First-principles data

CdS$_2$O$_4$As$_2$F$_{12}$ (Fdd2) by HSE => computed E$_g$^dir 5.08 eV, computed E$_g$^SOC 5.08 eV